Formula & Space group & Method & Remark & Result \\
\hline
ZrOTe & P4/nmm, #129 & HSE06 & - & cell volume V 124.7 Å³; number of atoms in the cell 6; volume per atom 20.78 Å³ \\
Ca₄O₃ & P4/nmm, #129 & r2SCAN & - & cell volume V 1201 Å³; number of atoms in the cell 70 \\
SrAu₆Ge₃ & R3, #146 & r2SCAN & - & cell volume V (hexagonal axes) 646.2 Å³; number of formula units Z 3 \\
Sc₄PtZnAlGa & R3m, #160 & MACE-MPA-0 (machine-learned potential) & - & cell volume V (hexagonal axes, Z = 3) 451.6 Å³ \\
Cs₂S & P6₃/mmc, #194 & HSE06+D3 & - & cell volume V (6 atoms) 253.7 Å³; volume per atom 42.28 Å³ \\
Ba₂BiInS₅ & Cmc2₁, #36 & r2SCAN & - & cell volume V 999.7 Å³; number of formula units Z 4; volume per atom 27.77 Å³ \\
PbHSe & P2₁/c, #14 & r2SCAN+rVV10 & - & cell volume V (Z = 4) 325.2 Å³; volume per atom 27.10 Å³ \\
AgCu4NiBi2 & Pm & PET-OMat-S (machine-learned potential) & - & cell volume V 134.7 Å³; number of atoms in the cell 8 \\
CaMnCo₁₀ & P6/mmm, #191 & rev-vdW-DF2 & - & cell volume V (Z = 1) 153.9 Å³; volume per atom 12.83 Å³ \\
NaLi₂TlBr₆ & R3, #146 & r2SCAN+rVV10 & - & cell volume V (hexagonal axes) 792.0 Å³; number of atoms in the cell 30 \\
MnS2 & Pa-3 & r2SCAN & - & cell volume V (Z = 4) 168.6 Å³ \\
Ti₂Nb₂CN₃ & P4mm, #99 & PET-OMat-S (machine-learned potential) & - & cell volume V (8 atoms) 84.11 Å³ \\
Ce₃In & Pm3̄m, #221 & r2SCAN & - & cell volume V 117.4 Å³; number of formula units Z 1 \\
In3GaP2As2 & Fmm2 & PBEsol & - & cell volume V 810.3 Å³; number of atoms in the cell 32 \\
2H-MoTe₂ & - & vdW-DF-cx & - & cell volume V 148.0 Å³; number of atoms in the cell 6 \\
ZrIrBi & F4̄3m, #216 & r2SCAN & - & cell volume V (12 atoms) 267.5 Å³ \\
Sc4Rh2Cu & R-3m & r2SCAN & - & cell volume V (hexagonal axes, 21 atoms) 391.6 Å³ \\
In₅Bi & Cmmm, #65 & r2SCAN & - & cell volume V (12 atoms) 333.0 Å³ \\
Y₂Pt₅P₂ & P4/mmm, #123 & r2SCAN+rVV10 & - & cell volume V (9 atoms) 150.8 Å³ \\
Cd₄HgSe₂Te₃ & Imm2, #44 & PBEsol & - & cell volume V 636.0 Å³; number of formula units Z 2; volume per atom 31.80 Å³ \\
Ta₃NiSi₄ & Pm, #6 & RPBE & - & cell volume V 120.0 Å³; number of formula units Z 1; volume per atom 15.00 Å³ \\
OsAlCl₆ & R3̄m, #166 & PET-OMat-S (machine-learned potential) & not the ground state & cell volume V (hexagonal axes) 881.7 Å³; number of atoms in the cell 24; volume per atom 36.74 Å³ \\
3R-NbS₂ & R3m, #160 & LDA & - & cell volume V (hexagonal axes, Z = 3) 162.1 Å³ \\
K4AuICl2 & P2/m & MACE-MPA-0 (machine-learned potential) & - & cell volume V 299.0 Å³; number of formula units Z 1 \\
CaGa₂O₄ & Fd3̄m, #227 & BEEF-vdW & - & cell volume V (Z = 8) 688.7 Å³ \\
GaInAs₂ & C2/m, #12 & r2SCAN & - & cell volume V 167.2 Å³; number of formula units Z 2; volume per atom 20.90 Å³ \\
Mg₂Sb₂O₇ & C2/m, #12 & r2SCAN+D3(BJ)-ATM & - & cell volume V (22 atoms) 296.9 Å³ \\
NaLaHf₂O₆ & P4/mmm, #123 & PBE & - & cell volume V (Z = 1) 138.2 Å³ \\
V₂Se₃ & C2/c, #15 & r2SCAN & - & cell volume V 815.6 Å³; number of formula units Z 8; volume per atom 20.39 Å³ \\
TiNbMo₃ & R3m, #160 & OFR2 & - & cell volume V (hexagonal axes) 238.0 Å³; number of formula units Z 3 \\
C10H8N2O2Se & P-1 & rVV10 & - & cell volume V 475.6 Å³; number of formula units Z 2; volume per atom 10.34 Å³ \\
YNiC₂ & Amm2, #38 & HSE06 & - & cell volume V 96.00 Å³; number of formula units Z 2 \\